First-principles data

tetragonal barium platinum tin germanide (BaPtSn2Ge) (space group I4mm, No. 107) was studied in r2SCAN, where its Re εr at 633 nm wavelength equals 3.5 and its Im(ε) at 633 nm equals 22.